First-principles data

cesium tin telluride Cs4Sn2Te7 (space group C2/c) by r2SCAN+rVV10 => computed Kane energy of the transition across the least direct gap 0.30 eV
strontium aluminum nitride Sr3Al2N4 (space group Pnna) by r²SCAN => computed Kane energy of the transition across the least direct gap 0.00 eV
K4CaZnTe4 (space group I222) by r²SCAN => computed Kane energy of the transition across the least direct gap 4.77 eV
mercury palladium fluoride Hg2PdF4 (space group Immm) by r²SCAN => computed Kane energy of the transition across the least direct gap 1.65 eV
NbO6SbTi (space group C2), gap: G0W0, wavelength: 589, thickness: 500 by r²SCAN => computed Kane energy of the transition across the least direct gap 0.47 eV
alpha-NaS2Sb, gap: HSE06, wavelength: 589, thickness: 500 by r2SCAN+rVV10 => computed Kane energy of the transition across the least direct gap 0.00 eV
LiMgAs (space group F-43m) by r2SCAN+rVV10 => computed Kane energy of the transition across the least direct gap 13.11 eV, computed height of the onset of absorption above the band gap 0.71 eV
indium zirconium bromide In2ZrBr6 (space group Fm-3m) by r2SCAN+rVV10 => computed Kane energy of the transition across the least direct gap 0.00 eV, computed height of the onset of absorption above the band gap 0.32 eV
Au2BrCl5Cs2 (space group I4mm) by r2SCAN+rVV10 => computed Kane energy of the transition across the least direct gap 2.98 eV
B2CaCdO5 (space group Pc), gap: HSE06, wavelength: 589, thickness: 500 by r²SCAN => computed Kane energy of the transition across the least direct gap 0.17 eV
B2BeCaO5 (space group I-4), gap: HSE06, wavelength: 589, thickness: 500 by r²SCAN => computed Kane energy of the transition across the least direct gap 0.33 eV
barium hafnium selenide BaHfSe3 (space group Pnma), gap: G0W0, wavelength: 589, thickness: 500 by r2SCAN+rVV10 => computed Kane energy of the transition across the least direct gap 0.00 eV